[r2SCAN+rVV10] BiSb3Te6 (space group R3m): average Bader volume per Bi atom = 26.9 Å³, average Bader volume per Sb atom = 25.8 Å³, average Bader volume per Te atom = 38.3 Å³
[DFT-r2SCAN] Zn2Hg3STe4 (space group Cm): formation enthalpy = -0.35 eV/atom
[DFT-r2SCAN] SmIr2Si2 (space group P4/nmm): absorptive part of the interband relative permittivity at 3 eV = 11, absorptive part of the interband relative permittivity at 5 eV = 9.1
[DFT-r2SCAN] La2Pt6GaB (space group I4mm): La 5d PDOS at E_F (states/eV/La atom) = 0.21, La 4f PDOS at E_F (states/eV/La atom) = 0.025, Pt 5d PDOS at E_F (states/eV/Pt atom) = 0.061, Ga 4s PDOS at E_F (states/eV/Ga atom) = 0.019, Ga 4p PDOS at E_F (states/eV/Ga atom) = 0.093, B 2p PDOS at E_F (states/eV/B atom) = 0.13